{"compound": "Mg5S2Te3", "space_group": "I-4m2", "method": "PET-OMAD-S (machine-learned potential)", "unit cell volume [Å³]": 569.1, "number of formula units Z": 2}
{"compound": "Zr2CoNiBi2", "space_group": "P-4m2", "method": "vdW-DF3-opt2", "unit cell volume (Z = 1) [Å³]": 119.1}
{"compound": "RhCu2Al4", "space_group": "Cmmm", "method": "PBEsol", "cell volume [Å³]": 198.4, "number of formula units Z": 2, "volume per atom [Å³]": 14.17}
{"compound": "Bi2UO6", "space_group": "P-3m1", "method": "r2SCAN+U", "volume of the conventional unit cell [Å³]": 125.1, "number of formula units Z": 1}